{"formula": "γ-CMo", "sg": "P6̄m2", "case": "-1% [11̄00] uniaxial strain", "xc": "MACE-MPA-0 (machine-learned potential)", "energy relative to the unstrained cell [meV/atom]": 1.341, "uniaxial stress, positive in tension [GPa]": -4.195}